Calculated properties

[r2SCAN meta-GGA] LaAgIn2 (space group Cmcm): E above hull = 1 meV/atom, cohesive energy per atom = 3.41 eV/atom, N(EF) = 0.52 per eV per atom, γ_band = 4.88 mJ/(mol K²), theoretical density = 7.86 g/cm³
[r2SCAN meta-GGA] Sc2MoFe3 (space group P6_3/mmc): E above hull = 78 meV/atom, cohesive energy per atom = 4.66 eV/atom, N(EF) = 0.84 per eV per atom, γ_band = 11.94 mJ/(mol K²), theoretical density = 6.36 g/cm³
[r2SCAN+rVV10] Nb2CS2 (space group R-3m): E above hull = 36 meV/atom, cohesive energy per atom = 6.53 eV/atom, N(EF) = 0.31 per eV per atom, γ_band = 3.65 mJ/(mol K²), theoretical density = 5.44 g/cm³
[r2SCAN+rVV10] LaBiTe (space group P4/nmm): E above hull = 0.0 meV/atom, cohesive energy per atom = 4.53 eV/atom, N(EF) = 0.14 per eV per atom, γ_band = 0.99 mJ/(mol K²), theoretical density = 8.09 g/cm³, formation enthalpy with spin-orbit coupling = -1.432 eV/atom